compound; space group; method; result
La3Mg3Ir; No. 227; r²SCAN; "energy above the convex hull 0.0 meV atom⁻¹; energy of cohesion 3.82 eV atom⁻¹; DOS at the Fermi level 0.87 per eV per atom; bare electronic specific heat coefficient γ 14.28 mJ/(mol K²); density ρ 5.37 g/cm^3; formation energy with SOC -0.377 eV atom⁻¹"
Cr4GeSe8; R-3m; r²SCAN; "energy above the convex hull 88 meV atom⁻¹; energy of cohesion 3.55 eV atom⁻¹; DOS at the Fermi level 0.43 per eV per atom; bare electronic specific heat coefficient γ 13.1 mJ/(mol K²); density ρ 5.30 g/cm^3"
Cu2Au6In; No. 12; r²SCAN; "energy above the convex hull 33 meV atom⁻¹; energy of cohesion 3.47 eV atom⁻¹; DOS at the Fermi level 0.26 per eV per atom; bare electronic specific heat coefficient γ 5.40 mJ/(mol K²); density ρ 15.73 g/cm^3; formation energy with SOC -0.067 eV atom⁻¹"
AgPbCdO4; Imma; r²SCAN; "energy above the convex hull 61 meV atom⁻¹; energy of cohesion 3.37 eV atom⁻¹; DOS at the Fermi level 0.06 per eV per atom; bare electronic specific heat coefficient γ 1.05 mJ/(mol K²); density ρ 7.90 g/cm^3; formation energy with SOC -0.750 eV atom⁻¹"
LaTiB4; No. 191; r²SCAN; "energy above the convex hull 128 meV atom⁻¹; energy of cohesion 6.25 eV atom⁻¹; DOS at the Fermi level 0.31 per eV per atom; bare electronic specific heat coefficient γ 4.44 mJ/(mol K²); density ρ 5.84 g/cm^3"
Np2Pd2In; No. 127; r²SCAN; "energy above the convex hull 0.0 meV atom⁻¹; energy of cohesion 4.55 eV atom⁻¹; DOS at the Fermi level 0.54 per eV per atom; bare electronic specific heat coefficient γ 6.40 mJ/(mol K²); density ρ 11.53 g/cm^3; formation energy with SOC -0.631 eV atom⁻¹"
HfCo6Zn6; No. 71; r²SCAN; "energy above the convex hull 26 meV atom⁻¹; energy of cohesion 3.45 eV atom⁻¹; DOS at the Fermi level 0.42 per eV per atom; bare electronic specific heat coefficient γ 12.9 mJ/(mol K²); density ρ 9.06 g/cm^3; formation energy with SOC -0.097 eV atom⁻¹"
SrCa3Ga2; Pmc21; r²SCAN; "energy above the convex hull 33 meV atom⁻¹; energy of cohesion 2.65 eV atom⁻¹; DOS at the Fermi level 0.77 per eV per atom; bare electronic specific heat coefficient γ 10.92 mJ/(mol K²); density ρ 3.11 g/cm^3"
La11Ir4In9; No. 65; r²SCAN; "energy above the convex hull 0.0 meV atom⁻¹; energy of cohesion 4.64 eV atom⁻¹; DOS at the Fermi level 0.67 per eV per atom; bare electronic specific heat coefficient γ 37.9 mJ/(mol K²); density ρ 8.25 g/cm^3; formation energy with SOC -0.742 eV atom⁻¹"
GeNb3Se6; No. 193; r²SCAN; "energy above the convex hull 24 meV atom⁻¹; energy of cohesion 4.72 eV atom⁻¹; DOS at the Fermi level 0.34 per eV per atom; bare electronic specific heat coefficient γ 8.0 mJ/(mol K²); density ρ 6.11 g/cm^3"
Pd7AgP2; No. 139; r²SCAN; "energy above the convex hull 53 meV atom⁻¹; energy of cohesion 4.22 eV atom⁻¹; DOS at the Fermi level 0.46 per eV per atom; bare electronic specific heat coefficient γ 10.8 mJ/(mol K²); density ρ 9.93 g/cm^3"
Sc3Pt2; No. 164; r²SCAN; "energy above the convex hull 0.0 meV atom⁻¹; energy of cohesion 5.85 eV atom⁻¹; DOS at the Fermi level 0.50 per eV per atom; bare electronic specific heat coefficient γ 5.85 mJ/(mol K²); density ρ 8.59 g/cm^3; formation energy with SOC -1.151 eV atom⁻¹"